Simulation summary

| crystal | space group | theory | calculated E$_{gap}$ [eV] |
|---|---|---|---|
| CdGa$_{15}$As$_{15}$Po | Cm, #8 | r2SCANh | 0.98 |